| compound | space group | method | electronic density of states near the Fermi level (within about 0.4 eV) [states/eV per atom] | spin polarization P close to the Fermi level [%] | highest spin moment of any atom [μB] |
|---|---|---|---|---|---|
| Co$_{2}$Ni$_{3}$Pt$_{2}$ | Cm | BEEF-vdW | 1.255 | -64.99 | 1.792 |